Simulation summary

Formula  Space group  System  Method  me* [m_e]  experiment
KSb  P21/c  -  PBEsol  0.39  -
rhombohedral Br2 Cs1 Tl1  R-3m  -  r2SCAN+rVV10  0.48  -
monoclinic Al4 S7 Sn1  Pc  -  r2SCAN  0.84  -
UBr2F2  C2/m  -  r2SCAN+rVV10  15.00  -
Cs3Ho3NpS8  R-3m  -  r2SCAN+rVV10  3.50  -
orthorhombic F1 H6 N1 O2  Pnma  -  r2SCAN+rVV10  1.90  -
orthorhombic lanthanum sesquioxide (La2O3)  Pnma  (100) plane strained biaxially by -0.5%  PBEsol  0.79  -
monoclinic Bi2 Ga1 In1 O6  P21/c  -  r2SCAN  0.84  -
orthorhombic Ba4 Sb2 Se11 Si1  Cmc21  -  r2SCAN+rVV10  0.66  -
tetragonal lanthanum orthotantalate (LaTaO4)  I41/a  under an applied pressure of 10 GPa  PBEsol  1.74  -
monoclinic Cs3 O8 P2 Pu1  C2/m  -  r2SCAN  21.00  -
γ-indium sesquiselenide  -  -  r2SCAN+rVV10  0.16  In2Se3 (phase not stated): electron mass 0.24 m_e